Simulation summary

[r2SCAN meta-GGA] Tb5Ge3C (P63/mcm) (remark: 4f moments left out): magnetic moment = 0.00 Bohr magnetons per atom